DFT results

[r2SCAN] double perovskite Ca2MgTeO6: isochoric specific heat at 298 K = 0.576 J/(g K)
[r2SCAN+rVV10] Ba4BiSbO (I4mm): isochoric specific heat at 298 K = 0.189 J/(g K)
[r2SCAN] Sn3(P2O7)2 (P21/c): isochoric specific heat at 298 K = 0.488 J/(g K)
[r2SCAN+rVV10] silicon monotelluride (Cmc2_1): isochoric specific heat at 298 K = 0.286 J/(g K)